Computed values

Y4PtAsSe2 (space group P2/m) by DFT (r2SCAN) → 4p orbital population per As atom (occupied states) 4.0, E_F-referenced center of mass of the occupied As 4p partial DOS -2.99 eV, 4p orbital population per Se atom (occupied states) 4.7, E_F-referenced center of mass of the occupied Se 4p partial DOS -4.49 eV
La2Pt3AuGa4 (space group P-4m2) by DFT (r2SCAN) → 5d orbital population per La atom (occupied states) 2.0, E_F-referenced center of mass of the occupied La 5d partial DOS -2.66 eV, 4f orbital population per La atom (occupied states) 0.2, E_F-referenced center of mass of the occupied La 4f partial DOS -1.94 eV, 5d orbital population per Pt atom (occupied states) 9.0, E_F-referenced center of mass of the occupied Pt 5d partial DOS -3.46 eV
Na3Y3NpTe8 (space group R-3m) by r2SCAN+rVV10 → 4d orbital population per Y atom (occupied states) 1.8, 6d orbital population per Np atom (occupied states) 2.3, 5f orbital population per Np atom (occupied states) 4.0, occupied Np 5f band center relative to the valence band maximum -0.87 eV, 5s orbital population per Te atom (occupied states) 1.7, occupied Te 5s band center relative to the valence band maximum -10.10 eV
MgZrTi2C (space group P4/mmm) by DFT (r2SCAN) → 4d orbital population per Zr atom (occupied states) 3.3, E_F-referenced center of mass of the occupied Zr 4d partial DOS -1.83 eV, 3d orbital population per Ti atom (occupied states) 2.9, E_F-referenced center of mass of the occupied Ti 3d partial DOS -1.54 eV, 2p orbital population per C atom (occupied states) 3.5, E_F-referenced center of mass of the occupied C 2p partial DOS -3.38 eV
Cs2KRuF6 (space group Fm-3m) by DFT (r2SCAN) → 5p orbital population per Cs atom (occupied states) 5.9, occupied Cs 5p band center relative to the valence band maximum -8.41 eV, 3p orbital population per K atom (occupied states) 6.0, occupied K 3p band center relative to the valence band maximum -13.31 eV, 4d orbital population per Ru atom (occupied states) 6.0, occupied Ru 4d band center relative to the valence band maximum -2.30 eV
Y8Ru3Pt2 (space group Cmmm) by DFT (r2SCAN) → 4d orbital population per Y atom (occupied states) 2.0, E_F-referenced center of mass of the occupied Y 4d partial DOS -1.95 eV, 4d orbital population per Ru atom (occupied states) 7.5, E_F-referenced center of mass of the occupied Ru 4d partial DOS -1.79 eV, 5d orbital population per Pt atom (occupied states) 9.0, E_F-referenced center of mass of the occupied Pt 5d partial DOS -3.73 eV
Li3IrO4 (space group C2/m) by DFT (r2SCAN) → 5d orbital population per Ir atom (occupied states) 6.4, occupied Ir 5d band center relative to the valence band maximum -4.05 eV, 2p orbital population per O atom (occupied states) 5.0, occupied O 2p band center relative to the valence band maximum -3.41 eV
Sc2RuGa8 (space group P4/mmm) by DFT (r2SCAN) → 4p orbital population per Ga atom (occupied states) 2.0, E_F-referenced center of mass of the occupied Ga 4p partial DOS -3.81 eV
ScMo2O7F (space group P2/c) by DFT (r2SCAN) → 3d orbital population per Sc atom (occupied states) 1.0, occupied Sc 3d band center relative to the valence band maximum -3.35 eV, 4d orbital population per Mo atom (occupied states) 3.3, occupied Mo 4d band center relative to the valence band maximum -4.07 eV, 2p orbital population per O atom (occupied states) 4.7, occupied O 2p band center relative to the valence band maximum -2.37 eV
Mn4FeGe3 (space group P-31m) by DFT (r2SCAN) → 4p orbital population per Ge atom (occupied states) 3.3, E_F-referenced center of mass of the occupied Ge 4p partial DOS -4.25 eV
Cs3Tl2Br7 (space group I4/mmm) by r2SCAN+rVV10 → 5p orbital population per Cs atom (occupied states) 6.0, E_F-referenced center of mass of the occupied Cs 5p partial DOS -8.21 eV, 6s orbital population per Tl atom (occupied states) 1.5, E_F-referenced center of mass of the occupied Tl 6s partial DOS -5.32 eV, 6p orbital population per Tl atom (occupied states) 1.3, 4p orbital population per Br atom (occupied states) 5.5
LaY2Al (space group Amm2) by DFT (r2SCAN) → 5d orbital population per La atom (occupied states) 2.6, E_F-referenced center of mass of the occupied La 5d partial DOS -1.36 eV, 4f orbital population per La atom (occupied states) 0.1, E_F-referenced center of mass of the occupied La 4f partial DOS -0.86 eV, 4d orbital population per Y atom (occupied states) 2.0, E_F-referenced center of mass of the occupied Y 4d partial DOS -1.19 eV
Rb2VO2F3 (space group Pnma) by DFT (r2SCAN) → 2p orbital population per F atom (occupied states) 5.7, occupied F 2p band center relative to the valence band maximum -2.93 eV
C6H9N15O4 (space group P-1) by r2SCAN+rVV10 → 2p orbital population per C atom (occupied states) 1.9, occupied C 2p band center relative to the valence band maximum -6.26 eV, 1s orbital population per H atom (occupied states) 0.4, occupied H 1s band center relative to the valence band maximum -8.50 eV, 2p orbital population per O atom (occupied states) 4.4, occupied O 2p band center relative to the valence band maximum -4.49 eV
SrNi2B2 (space group Cmcm) by DFT (r2SCAN) → 3d orbital population per Ni atom (occupied states) 8.8, E_F-referenced center of mass of the occupied Ni 3d partial DOS -2.69 eV, 2p orbital population per B atom (occupied states) 2.9, E_F-referenced center of mass of the occupied B 2p partial DOS -4.02 eV
ZrPd2Pt5 (space group I4/mmm) by DFT (r2SCAN) → 4d orbital population per Zr atom (occupied states) 2.9, E_F-referenced center of mass of the occupied Zr 4d partial DOS -3.84 eV, 4d orbital population per Pd atom (occupied states) 9.3, E_F-referenced center of mass of the occupied Pd 4d partial DOS -2.56 eV, 5d orbital population per Pt atom (occupied states) 8.9, E_F-referenced center of mass of the occupied Pt 5d partial DOS -3.42 eV
CaB2S4 (space group Cc) by DFT (r2SCAN) → 2p orbital population per B atom (occupied states) 2.3, 3p orbital population per S atom (occupied states) 4.5, occupied S 3p band center relative to the valence band maximum -2.61 eV
Ra2LaCu2TaO8 (space group P4/mmm) by r2SCAN+U → 5d orbital population per Ta atom (occupied states) 2.4, occupied Ta 5d band center relative to the valence band maximum -3.96 eV, 2p orbital population per O atom (occupied states) 5.1, occupied O 2p band center relative to the valence band maximum -2.19 eV
LaPtAuSn2 (space group P4/nmm) by DFT (r2SCAN) → 5d orbital population per Au atom (occupied states) 9.6, E_F-referenced center of mass of the occupied Au 5d partial DOS -4.94 eV, 5s orbital population per Sn atom (occupied states) 1.4, E_F-referenced center of mass of the occupied Sn 5s partial DOS -7.90 eV, 5p orbital population per Sn atom (occupied states) 2.8, E_F-referenced center of mass of the occupied Sn 5p partial DOS -3.34 eV
Sr2Cu3InGa4 (space group P-4m2) by DFT (r2SCAN) → 4s orbital population per Ga atom (occupied states) 1.3, E_F-referenced center of mass of the occupied Ga 4s partial DOS -6.12 eV, 4p orbital population per Ga atom (occupied states) 2.6, E_F-referenced center of mass of the occupied Ga 4p partial DOS -2.41 eV
MnTaO5 (space group Pnma) by r2SCAN+U → 3d orbital population per Mn atom (occupied states) 4.7, occupied Mn 3d band center relative to the valence band maximum -4.53 eV, 5d orbital population per Ta atom (occupied states) 2.3, occupied Ta 5d band center relative to the valence band maximum -4.36 eV, 2p orbital population per O atom (occupied states) 4.8, occupied O 2p band center relative to the valence band maximum -3.11 eV
C6H7N3 (space group P21/c) by r2SCAN+rVV10 → 2p orbital population per C atom (occupied states) 2.7, occupied C 2p band center relative to the valence band maximum -5.35 eV, 1s orbital population per H atom (occupied states) 0.6, occupied H 1s band center relative to the valence band maximum -5.55 eV, 2p orbital population per N atom (occupied states) 3.3, occupied N 2p band center relative to the valence band maximum -3.76 eV
MgMnPt2 (space group I4/mmm) by DFT (r2SCAN) → 3d orbital population per Mn atom (occupied states) 5.5, E_F-referenced center of mass of the occupied Mn 3d partial DOS -3.34 eV, 5d orbital population per Pt atom (occupied states) 9.3, E_F-referenced center of mass of the occupied Pt 5d partial DOS -3.53 eV
La6PtN4 (space group Cmcm) by DFT (r2SCAN) → 5d orbital population per La atom (occupied states) 1.7, E_F-referenced center of mass of the occupied La 5d partial DOS -2.37 eV, 4f orbital population per La atom (occupied states) 0.2, E_F-referenced center of mass of the occupied La 4f partial DOS -2.33 eV, 5d orbital population per Pt atom (occupied states) 8.9, E_F-referenced center of mass of the occupied Pt 5d partial DOS -3.48 eV
KCaUBr6 (space group P-31c) by r2SCAN+U → 3p orbital population per K atom (occupied states) 6.0, occupied K 3p band center relative to the valence band maximum -14.09 eV, 6d orbital population per U atom (occupied states) 1.7, 5f orbital population per U atom (occupied states) 3.2, occupied U 5f band center relative to the valence band maximum -0.08 eV, 4p orbital population per Br atom (occupied states) 5.5
NbVPt6 (space group P4/mmm) by DFT (r2SCAN) → 4d orbital population per Nb atom (occupied states) 4.0, E_F-referenced center of mass of the occupied Nb 4d partial DOS -4.21 eV, 3d orbital population per V atom (occupied states) 3.7, E_F-referenced center of mass of the occupied V 3d partial DOS -2.14 eV, 5d orbital population per Pt atom (occupied states) 8.9, E_F-referenced center of mass of the occupied Pt 5d partial DOS -4.07 eV
half-Heusler ZrCoSn by DFT (r2SCAN) → 5p orbital population per Sn atom (occupied states) 3.1, E_F-referenced center of mass of the occupied Sn 5p partial DOS -2.58 eV
BaPt2As2 (space group P21/m) by DFT (r2SCAN) → 5p orbital population per Ba atom (occupied states) 6.0, E_F-referenced center of mass of the occupied Ba 5p partial DOS -13.17 eV, 5d orbital population per Pt atom (occupied states) 9.0, E_F-referenced center of mass of the occupied Pt 5d partial DOS -3.48 eV, 4s orbital population per As atom (occupied states) 1.8, E_F-referenced center of mass of the occupied As 4s partial DOS -11.40 eV
SnIr3Te5 (space group P2/m) by DFT (r2SCAN) → 5s orbital population per Sn atom (occupied states) 1.6, E_F-referenced center of mass of the occupied Sn 5s partial DOS -7.79 eV, 5p orbital population per Sn atom (occupied states) 2.5, E_F-referenced center of mass of the occupied Sn 5p partial DOS -3.63 eV, 5d orbital population per Ir atom (occupied states) 8.0, E_F-referenced center of mass of the occupied Ir 5d partial DOS -3.58 eV
SbSe2 (space group P-3m1) by r2SCAN+rVV10 → 5s orbital population per Sb atom (occupied states) 1.8, E_F-referenced center of mass of the occupied Sb 5s partial DOS -9.19 eV, 5p orbital population per Sb atom (occupied states) 2.5, 4p orbital population per Se atom (occupied states) 4.4, E_F-referenced center of mass of the occupied Se 4p partial DOS -2.77 eV
Mg30AlVO32 (space group P4/mmm) by r2SCAN+U → 3p orbital population per Al atom (occupied states) 0.7, occupied Al 3p band center relative to the valence band maximum -9.18 eV, 3d orbital population per V atom (occupied states) 3.9, occupied V 3d band center relative to the valence band maximum -2.03 eV, 2p orbital population per O atom (occupied states) 5.5, occupied O 2p band center relative to the valence band maximum -7.44 eV
NdSBr (space group P21/c) by r2SCAN+rVV10 → 5d orbital population per Nd atom (occupied states) 1.7, 3p orbital population per S atom (occupied states) 4.7, occupied S 3p band center relative to the valence band maximum -1.50 eV, 4p orbital population per Br atom (occupied states) 5.4, occupied Br 4p band center relative to the valence band maximum -2.36 eV